Formula; Space group; Functional; Result
Ru3Cr(20-21); P63/mmc; r2SCAN; surface formation energy 2.79 J/m²
SnAuLa; F-43m; r2SCAN; "average phonon frequency 99 cm^-1; equivalent Debye temperature for the first phonon frequency moment 190 K; largest gap in the phonon spectrum 13 cm^-1; zero-point vibrational energy 18.4 meV per atom; cv at 298 K 0.161 J/g·K"